With r2SCAN+rVV10 with HSE06 band edges, we obtain for a Te-for-I substitution (Te_I) in TmOI (P4/nmm) a zero phonon line (electron capture at charge 0) of 2.92 eV, a relaxation energy (electron capture at charge 0) of 0.71 eV, a mean phonon energy (electron capture at charge 0) of 22 meV, a lower bound on the Huang Rhys factor (electron capture at charge 0) of 32.5, a classical barrier to nonradiative capture (electron capture at charge 0) of 1.71 eV and an emission peak if radiative (electron capture at charge 0) of 2.21 eV.
With r2SCAN with HSE06 band edges, we obtain for N on Al's site in GaAlN2 (I-42d) a zero phonon line (hole capture at charge 0) of 2.41 eV, a relaxation energy (hole capture at charge 0) of 1.36 eV, a mean phonon energy (hole capture at charge 0) of 35 meV, a lower bound on the Huang Rhys factor (hole capture at charge 0) of 39.0, a classical barrier to nonradiative capture (hole capture at charge 0) of 0.20 eV and an emission peak if radiative (hole capture at charge 0) of 1.05 eV.
With r2SCAN with HSE06 band edges, we obtain for Cr on Cu's site in stannite Cu2HgGeS4 (I-42m) a zero phonon line (hole capture at charge 0) of 0.93 eV, a relaxation energy (hole capture at charge 0) of 0.14 eV, an emission peak if radiative (hole capture at charge 0) of 0.79 eV and an emission width at 300 K (hole capture at charge 0) of 0.20 eV.
Calculations on a native Hf interstitial (Hfᵢ) in ordered Hf₀.₂₅Zr₀.₇₅O₂ (I4̄2m) with hybrid DFT (HSE06) (remark: further charges may be stable) yield a zero phonon line (hole capture at charge +3) of 3.86 eV and a mean phonon energy (hole capture at charge +3) of 61 meV.
Calculations on Cl vacancy in Ca2VO4Cl (Pbcm) with r2SCAN with HSE06 band edges (remark: further charges may be stable) yield a zero phonon line (hole capture at charge 0) of 3.45 eV, a relaxation energy (hole capture at charge 0) of 1.10 eV, a mean phonon energy (hole capture at charge 0) of 70 meV, a lower bound on the Huang Rhys factor (hole capture at charge 0) of 15.8, a classical barrier to nonradiative capture (hole capture at charge 0) of 1.27 eV and an emission peak if radiative (hole capture at charge 0) of 2.36 eV.
With r2SCAN+rVV10 with HSE06 band edges, we obtain for a Se-on-Zn antisite (Se_Zn) in ordered ZnTe₀.₂₅Se₀.₇₅ (R3m) (site at 0 0 0.49, multiplicity 3, Wyckoff letter a) (remark: further charges may be stable) a zero phonon line (hole capture at charge -1) of 0.90 eV, a relaxation energy (hole capture at charge -1) of 0.82 eV, a mean phonon energy (hole capture at charge -1) of 13 meV, a lower bound on the Huang Rhys factor (hole capture at charge -1) of 65.1 and a classical barrier to nonradiative capture (hole capture at charge -1) of 0.00 eV.
With r2SCAN+rVV10 with HSE06 band edges, we obtain for Cl on O's site in C14H11LiO4 (P-1) (site 2i at 0.34 0.28 0.1) a zero phonon line (hole capture at charge 0) of 2.69 eV, a relaxation energy (hole capture at charge 0) of 0.93 eV, a mean phonon energy (hole capture at charge 0) of 90 meV, a lower bound on the Huang Rhys factor (hole capture at charge 0) of 10.3, a classical barrier to nonradiative capture (hole capture at charge 0) of 0.83 eV and an emission peak if radiative (hole capture at charge 0) of 1.76 eV.
Calculations on a vanadium-for-Cu substitution in Cu₂Ga₂TeS₃ (C2) with r2SCAN with HSE06 band edges yield a zero phonon line (hole capture at charge -1) of 1.19 eV, a relaxation energy (hole capture at charge -1) of 0.29 eV, a mean phonon energy (hole capture at charge -1) of 25 meV, a classical barrier to nonradiative capture (hole capture at charge -1) of 0.70 eV, an emission peak if radiative (hole capture at charge -1) of 0.90 eV and an emission width at 300 K (hole capture at charge -1) of 0.30 eV.
Calculations on an Al-on-Tb antisite (Al_Tb) in Sr₂TbAlSe₅ (Cmc2₁) with r2SCAN+rVV10 with HSE06 band edges yield a zero phonon line (electron capture at charge +1) of 2.21 eV, a relaxation energy (electron capture at charge +1) of 0.78 eV, a mean phonon energy (electron capture at charge +1) of 21 meV, a lower bound on the Huang Rhys factor (electron capture at charge +1) of 37.4, a classical barrier to nonradiative capture (electron capture at charge +1) of 0.66 eV and an emission peak if radiative (electron capture at charge +1) of 1.43 eV.
Calculations on a Zn-for-Mg substitution (Zn_Mg) in alpha-PbO2-type MgF₂ with r2SCAN with HSE06 band edges (remark: further charges may be stable) yield a zero phonon line (electron capture at charge +1) of 7.35 eV, a relaxation energy (electron capture at charge +1) of 1.88 eV, a mean phonon energy (electron capture at charge +1) of 66 meV, a lower bound on the Huang Rhys factor (electron capture at charge +1) of 28.3, a classical barrier to nonradiative capture (electron capture at charge +1) of 3.98 eV and an emission peak if radiative (electron capture at charge +1) of 5.47 eV.
With r2SCAN+rVV10 with HSE06 band edges, we obtain for interstitial Te in HgZnTe2 (P-4m2) a zero phonon line (electron capture at charge +1) of 0.62 eV, a relaxation energy (electron capture at charge +1) of 0.18 eV, a mean phonon energy (electron capture at charge +1) of 17 meV, a lower bound on the Huang Rhys factor (electron capture at charge +1) of 10.5, a classical barrier to nonradiative capture (electron capture at charge +1) of 0.28 eV and an emission peak if radiative (electron capture at charge +1) of 0.45 eV.
With r2SCAN+rVV10 with HSE06 band edges, we obtain for a Na-on-Ga antisite (Na_Ga) in K₆Na₃GaSb₄ (P6₃/mmc) a zero phonon line (electron capture at charge 0) of 0.88 eV, a relaxation energy (electron capture at charge 0) of 0.22 eV, a mean phonon energy (electron capture at charge 0) of 18 meV, a lower bound on the Huang Rhys factor (electron capture at charge 0) of 12.0, a classical barrier to nonradiative capture (electron capture at charge 0) of 0.50 eV and an emission peak if radiative (electron capture at charge 0) of 0.66 eV.